## intermetallic Mg₂Ga₂Al (#139)
r2SCAN results
magnetic moment: 0.00 μB per atom

## ScInN₂ (scandium indium nitride) (#156)
PBEsol results
shear modulus (Hill average): 47.17 GPa
Young's modulus (Hill average): 127.2 GPa
elastic constant C11: 225.0 GPa
elastic constant C12: 124.4 GPa
elastic constant C13: 106.5 GPa

## K3Ba3AsP2 (Cmcm)
r2SCAN results
electronic permittivity: 6.94

## ZnAu₂RhO₄ (zinc gold rhodium oxide) (#10), compare: mixture
LDA results
volume in LDA: 11.88 Å³ per atom
formation energy in LDA: -0.906 eV per atom

## SrAl2S4 (I-4)
r2SCAN results
formation energy: -1.64 eV per atom

## NbSnC2 (P-3m1)
PET-OMAD-S (machine-learned potential) results
remark: without LO-TO splitting
highest zone-center phonon: 664 cm⁻¹

## intermetallic Ti₂CuAl (#65), neutral missing Cu atom, pure-element reservoirs, 32-atom supercell
PBEsol results
formation energy: 2.11 eV

## AgGeF₅ (#82)
an independent-particle absorption spectrum (r2SCAN+rVV10, shifted to HSE06's gap) results
electronic permittivity by independent particles: 2.27
Abbe number: 64.4
spread of the onset of absorption between polarisations: 0.73 eV
theoretical height of the onset of absorption above the band gap: 0.54 eV

## intermetallic Ba₂Rh₃In (#8), (101) surface plane
r2SCAN results
surface energy: 0.39 J/m²

## wurtzite AlN (P63mc), C substituting for N, 1 in 18
revPBE results
remark: doubtful: it includes the strain energy of another functional's geometry
substitution energy: 4.41 eV

## CoBeB (cobalt beryllium boride) (#62)
PBE results
volume: 8.3 Å³ per atom

## ThCo3Ni2 (P6/mmm)
r2SCAN+rVV10 results
density: 10.52 g/cm³
energy above competing phases: 6 meV/atom
cohesive energy: 5.38 eV/atom
states at Fermi level: 0.79 per eV per atom